orthorhombic Al3CoCu2Sc2Zr in Amm2
functional: PBEsol
unit cell volume (18 atoms): 287.7 Å³

anatase HfO2
functional: PBEsol
unit cell volume (12 atoms): 165.1 Å³